DFT results

In₂Rh (Fm3̄m) | PBEsol | volume of the unit cell 248.5 Å³ | number of atoms in the cell 12